DFT results

RbTl2V3F12 (rubidium thallium vanadium fluoride) (space group No. 166)
functional: r²SCAN+U
principal component of the electric field gradient at the vanadium site: 6.95 ×10²¹ V/m²
asymmetry parameter η of the V EFG tensor: 0.86
magnitude of CQ(V): 8.74 MHz
highest V NQR frequency: 1.72 MHz

BaSnF4 (barium tin fluoride) (space group No. 38)
functional: r²SCAN
principal component of the electric field gradient at the fluorine site: 5.19 ×10²¹ V/m²
asymmetry parameter η of the F EFG tensor: 0.50

Hf3Pd2Zn7 intermetallic (space group No. 166)
functional: r²SCAN
principal component of the electric field gradient at the palladium site: -0.24 ×10²¹ V/m²
asymmetry parameter η of the Pd EFG tensor: 0.00
magnitude of CQ(Pd): 3.75 MHz
highest Pd NQR frequency: 1.13 MHz

TiZnAl6 (space group P4/mmm)
functional: r²SCAN
principal component of the electric field gradient at the titanium site: 0.51 ×10²¹ V/m²
asymmetry parameter η of the Ti EFG tensor: 0.00
magnitude of CQ(Ti): 3.05 MHz
highest Ti NQR frequency: 0.653 MHz
principal component of the electric field gradient at the zinc site: -2.05 ×10²¹ V/m²
asymmetry parameter η of the Zn EFG tensor: 0.00

ZrTi2Cu intermetallic (space group No. 123)
functional: r²SCAN
principal component of the electric field gradient at the zirconium site: -6.46 ×10²¹ V/m²
asymmetry parameter η of the Zr EFG tensor: 0.00
magnitude of CQ(Zr): 27.5 MHz
highest Zr NQR frequency: 8.24 MHz
principal component of the electric field gradient at the titanium site: 1.16 ×10²¹ V/m²
asymmetry parameter η of the Ti EFG tensor: 0.00

Ta7Co6 intermetallic (space group No. 166)
functional: r²SCAN
principal component of the electric field gradient at the cobalt site: -1.69 ×10²¹ V/m²
asymmetry parameter η of the Co EFG tensor: 0.52
magnitude of CQ(Co): 17.1 MHz
highest Co NQR frequency: 3.57 MHz

V2MoAl (space group P4/mmm)
functional: r²SCAN
principal component of the electric field gradient at the vanadium site: -3.19 ×10²¹ V/m²
asymmetry parameter η of the V EFG tensor: 0.42
magnitude of CQ(V): 4.01 MHz
highest V NQR frequency: 0.844 MHz
principal component of the electric field gradient at the molybdenum site: -3.34 ×10²¹ V/m²
asymmetry parameter η of the Mo EFG tensor: 0.00

FrCuThTe3 (francium copper thorium telluride) (space group No. 63)
functional: r²SCAN+rVV10
principal component of the electric field gradient at the francium site: 10.1 ×10²¹ V/m²
asymmetry parameter η of the Fr EFG tensor: 0.96
principal component of the electric field gradient at the copper site: -0.41 ×10²¹ V/m²
asymmetry parameter η of the Cu EFG tensor: 0.86
magnitude of CQ(Cu): 2.20 MHz
highest Cu NQR frequency: 1.22 MHz

Sn3Ir2NiSc2La (space group No. 38)
functional: r²SCAN
principal component of the electric field gradient at the lanthanum site: -4.85 ×10²¹ V/m²
magnitude of CQ(La): 24.1 MHz
highest La NQR frequency: 4.95 MHz
principal component of the electric field gradient at the scandium site: 3.20 ×10²¹ V/m²
asymmetry parameter η of the Sc EFG tensor: 0.05

AcMo(BO3)2 (space group R-3)
functional: r²SCAN+U
principal component of the electric field gradient at the actinium site: -15.6 ×10²¹ V/m²
asymmetry parameter η of the Ac EFG tensor: 0.00
principal component of the electric field gradient at the molybdenum site: -1.28 ×10²¹ V/m²
asymmetry parameter η of the Mo EFG tensor: 0.00
magnitude of CQ(Mo): 0.683 MHz
highest Mo NQR frequency: 0.205 MHz

CuAuSb4 (copper gold antimonide) (space group No. 14)
functional: r²SCAN
principal component of the electric field gradient at the copper site: -0.84 ×10²¹ V/m²
asymmetry parameter η of the Cu EFG tensor: 0.21
magnitude of CQ(Cu): 4.48 MHz
highest Cu NQR frequency: 2.25 MHz

YAu6In2 intermetallic (space group No. 12)
functional: r²SCAN
principal component of the electric field gradient at the yttrium site: -4.94 ×10²¹ V/m²
asymmetry parameter η of the Y EFG tensor: 0.67
principal component of the electric field gradient at the indium site: 3.95 ×10²¹ V/m²
asymmetry parameter η of the In EFG tensor: 0.86
magnitude of CQ(In): 73.7 MHz
highest In NQR frequency: 11.5 MHz

Fe2IrZn (space group P4/mmm)
functional: r²SCAN
principal component of the electric field gradient at the iron site: -4.75 ×10²¹ V/m²
principal component of the electric field gradient at the zinc site: 2.81 ×10²¹ V/m²
asymmetry parameter η of the Zn EFG tensor: 0.00
magnitude of CQ(Zn): 8.30 MHz
highest Zn NQR frequency: 2.49 MHz

SrCu5Zn7 intermetallic (space group No. 44)
functional: r²SCAN
principal component of the electric field gradient at the strontium site: 4.59 ×10²¹ V/m²
asymmetry parameter η of the Sr EFG tensor: 0.02
magnitude of CQ(Sr): 33.9 MHz
highest Sr NQR frequency: 5.64 MHz

Sc3RuZn2 intermetallic (space group No. 123)
functional: r²SCAN
principal component of the electric field gradient at the ruthenium site: 4.84 ×10²¹ V/m²
asymmetry parameter η of the Ru EFG tensor: 0.00
magnitude of CQ(Ru): 53.8 MHz
highest Ru NQR frequency: 16.1 MHz
principal component of the electric field gradient at the zinc site: -0.50 ×10²¹ V/m²
asymmetry parameter η of the Zn EFG tensor: 0.00

Sr8Rh3NbO16 (strontium rhodium niobium oxide) (space group No. 121)
functional: r²SCAN
principal component of the electric field gradient at the niobium site: 3.12 ×10²¹ V/m²
asymmetry parameter η of the Nb EFG tensor: 0.00
magnitude of CQ(Nb): 24.1 MHz
highest Nb NQR frequency: 4.02 MHz

Ba2Zn3Ge (barium zinc germanide) (space group No. 69)
functional: r²SCAN
principal component of the electric field gradient at the germanium site: -2.18 ×10²¹ V/m²
asymmetry parameter η of the Ge EFG tensor: 0.45
magnitude of CQ(Ge): 10.3 MHz
highest Ge NQR frequency: 1.70 MHz

Zr2TiIn2 intermetallic (space group No. 12)
functional: r²SCAN
principal component of the electric field gradient at the zirconium site: 2.13 ×10²¹ V/m²
asymmetry parameter η of the Zr EFG tensor: 0.82
magnitude of CQ(Zr): 9.05 MHz
highest Zr NQR frequency: 2.47 MHz
principal component of the electric field gradient at the titanium site: -3.68 ×10²¹ V/m²
asymmetry parameter η of the Ti EFG tensor: 0.97

Rb2Cr2US6 (rubidium chromium uranium sulfide) (space group No. 12)
functional: r²SCAN+rVV10
principal component of the electric field gradient at the rubidium site: -8.42 ×10²¹ V/m²
asymmetry parameter η of the Rb EFG tensor: 0.13
magnitude of CQ(Rb): 27.2 MHz
highest Rb NQR frequency: 13.6 MHz
principal component of the electric field gradient at the chromium site: -0.71 ×10²¹ V/m²
asymmetry parameter η of the Cr EFG tensor: 0.59

Ni4AlGe3 (nickel aluminum germanide) (space group No. 8)
functional: r²SCAN
principal component of the electric field gradient at the aluminum site: -3.96 ×10²¹ V/m²
asymmetry parameter η of the Al EFG tensor: 0.34
magnitude of CQ(Al): 14.0 MHz
highest Al NQR frequency: 4.12 MHz

AgRhIrO6 (silver rhodium iridium oxide) (space group No. 163)
functional: r²SCAN
principal component of the electric field gradient at the silver site: 4.09 ×10²¹ V/m²
principal component of the electric field gradient at the rhodium site: 2.74 ×10²¹ V/m²
asymmetry parameter η of the Rh EFG tensor: 0.65
principal component of the electric field gradient at the oxygen site: -7.70 ×10²¹ V/m²
asymmetry parameter η of the O EFG tensor: 0.17

Fe2CoSi (iron cobalt silicide) (space group No. 71)
functional: r²SCAN
principal component of the electric field gradient at the iron site: 3.73 ×10²¹ V/m²
asymmetry parameter η of the Fe EFG tensor: 0.20
principal component of the electric field gradient at the cobalt site: 4.38 ×10²¹ V/m²
asymmetry parameter η of the Co EFG tensor: 0.08
magnitude of CQ(Co): 44.5 MHz
highest Co NQR frequency: 9.53 MHz

ULiGeO5 (space group No. 15)
functional: r²SCAN+U
principal component of the electric field gradient at the lithium site: -0.31 ×10²¹ V/m²
asymmetry parameter η of the Li EFG tensor: 0.97
magnitude of CQ(Li): 0.299 MHz
highest Li NQR frequency: 0.171 MHz
principal component of the electric field gradient at the germanium site: 1.95 ×10²¹ V/m²
asymmetry parameter η of the Ge EFG tensor: 0.55

Ti2FePdSb2 (space group I-42d)
functional: r²SCAN
principal component of the electric field gradient at the titanium site: -1.74 ×10²¹ V/m²
asymmetry parameter η of the Ti EFG tensor: 0.82
magnitude of CQ(Ti): 10.4 MHz
highest Ti NQR frequency: 2.06 MHz
principal component of the electric field gradient at the iron site: 0.50 ×10²¹ V/m²
asymmetry parameter η of the Fe EFG tensor: 0.00

CdUBr6 (cadmium uranium bromide) (space group No. 12)
functional: r²SCAN+rVV10
principal component of the electric field gradient at the cadmium site: -2.18 ×10²¹ V/m²
asymmetry parameter η of the Cd EFG tensor: 0.39

ZnMnCr4S8 (space group F-43m)
functional: r²SCAN
principal component of the electric field gradient at the zinc site: 0.00 ×10²¹ V/m²
principal component of the electric field gradient at the manganese site: 0.00 ×10²¹ V/m²
principal component of the electric field gradient at the chromium site: -0.89 ×10²¹ V/m²
asymmetry parameter η of the Cr EFG tensor: 0.00
magnitude of CQ(Cr): 3.23 MHz
highest Cr NQR frequency: 1.62 MHz

ZrZn7 intermetallic (space group No. 123)
functional: r²SCAN
principal component of the electric field gradient at the zirconium site: 1.85 ×10²¹ V/m²
asymmetry parameter η of the Zr EFG tensor: 0.00
magnitude of CQ(Zr): 7.87 MHz
highest Zr NQR frequency: 2.36 MHz

Mn2RhN (manganese rhodium nitride) (space group No. 160)
functional: r²SCAN
principal component of the electric field gradient at the rhodium site: -2.34 ×10²¹ V/m²
asymmetry parameter η of the Rh EFG tensor: 0.04
principal component of the electric field gradient at the nitrogen site: -1.02 ×10²¹ V/m²
asymmetry parameter η of the N EFG tensor: 0.39
magnitude of CQ(N): 0.503 MHz
highest N NQR frequency: 0.427 MHz

K2Cu5Te5 (potassium copper telluride) (space group No. 63)
functional: r²SCAN+rVV10
principal component of the electric field gradient at the potassium site: -0.54 ×10²¹ V/m²
asymmetry parameter η of the K EFG tensor: 0.51
magnitude of CQ(K): 0.788 MHz
highest K NQR frequency: 0.411 MHz

ordered SrIn1.5Al0.5 (space group No. 8)
functional: r²SCAN
principal component of the electric field gradient at the aluminum site: -0.52 ×10²¹ V/m²
asymmetry parameter η of the Al EFG tensor: 0.10
magnitude of CQ(Al): 1.83 MHz
highest Al NQR frequency: 0.548 MHz

MnPt2Zn (space group I4/mmm)
functional: r²SCAN
principal component of the electric field gradient at the manganese site: -2.07 ×10²¹ V/m²
asymmetry parameter η of the Mn EFG tensor: 0.00
magnitude of CQ(Mn): 16.5 MHz
highest Mn NQR frequency: 4.95 MHz
principal component of the electric field gradient at the zinc site: -1.40 ×10²¹ V/m²
asymmetry parameter η of the Zn EFG tensor: 0.00

NiPdNbTe3 (nickel palladium niobium telluride) (space group No. 11)
functional: r²SCAN+rVV10
principal component of the electric field gradient at the nickel site: -3.36 ×10²¹ V/m²
asymmetry parameter η of the Ni EFG tensor: 0.56
magnitude of CQ(Ni): 13.2 MHz
highest Ni NQR frequency: 6.92 MHz
principal component of the electric field gradient at the palladium site: 3.35 ×10²¹ V/m²
asymmetry parameter η of the Pd EFG tensor: 0.19